Calculated properties

Compound & Space group & Case & Theory & Remark & Result \\
\hline
BaGeF6 & R-3m & - & r2SCAN & - & E$_{form}$ -3.37 eV atom⁻¹ \\
Pt$_2$CaNaP$_2$ & Imm2, orthorhombic & - & PBEsol with the coupling to phonons & - & electronic heat capacity coefficient γ$_{el}$ 11.80 mJ/(mol K²) \\
NaMg4AlP4 & C2/m & gap: HSE06, wavelength: 589, thickness: 500 & r²SCAN with independent particles and HSE06's gap, at long wavelengths & - & independent-particle refractive index in the long-wavelength limit 2.70; static birefringence Δn (IPA) 0.082 \\
chlorothionite K$_2$CuSO$_4$Cl$_2$ & - & - & r2SCAN & - & magnetic moment per atom 0.00 Bohr magnetons per atom \\
SnCuAg & R3m, rhombohedral & - & PBEsol & - & E$_{form}$ 0.16 eV atom⁻¹ \\
niobium dioxide chloride (NbO$_2$Cl) & P2$_1$/m, monoclinic & - & r²SCAN+rVV10 & - & calculated direct band gap 3.30 eV \\
Cd3(SeO3)2(SeO4) & P21 & - & an independent-particle absorption spectrum (r²SCAN, shifted to HSE06's gap) & - & Δn at 589 nm 0.088; refractive index at 589 nm 1.90; calculated absorption onset offset E$_{onset}$ − E$_g$ 0.16 eV \\
TiCo & Pm-3m, cubic & lattice parameters set to CoAl values & PBEsol & doubtful & maximum atom-resolved spin moment 0.284 Bohr magnetons \\
L12 Pt3Cu & Pm-3m & - & PBEsol & - & avg. Fermi velocity v$_F$ 4.047 10⁵ m/s; ħω_p (directional average) 6.551 eV; directionally averaged resistivity–mean free path product 6.755 10⁻¹⁶ Ω m² \\
Tl$_2$I$_3$Br & I4mm, tetragonal & gap: HSE06, wavelength: 1550, thickness: 500 & r²SCAN+rVV10 with independent particles and HSE06's gap, at 1550 nm & - & refractive index n at 1550 nm (below the direct band gap) 2.58; refractive-index anisotropy Δn at 1550 nm (when below the direct energy gap) 1.099 \\
SnSiO$_4$ & Cmmm, orthorhombic & biaxially strained by +2.4% in the (010) plane & MACE-MPA-0 (machine-learned potential) & - & volume per atom 10.7 Å^3/atom \\
Ga$_5$Co$_2$Pr & Immm, orthorhombic & - & r2SCAN & - & E$_{form}$ -0.39 eV atom⁻¹ \\